First-principles data

TiCuSiP (P4/nmm) by r²SCAN -> energy above hull 70 meV/atom, cohesive energy 4.77 eV/atom, states at Fermi level 0.22 per eV per atom, unenhanced Sommerfeld coefficient 2.04 mJ/(mol K²), density 5.20 g/cm³
HfCoC (P-62m) by r²SCAN -> energy above hull 370 meV/atom, cohesive energy 6.59 eV/atom, states at Fermi level 0.21 per eV per atom, unenhanced Sommerfeld coefficient 1.50 mJ/(mol K²), density 12.45 g/cm³, formation energy with spin-orbit coupling -0.355 eV/atom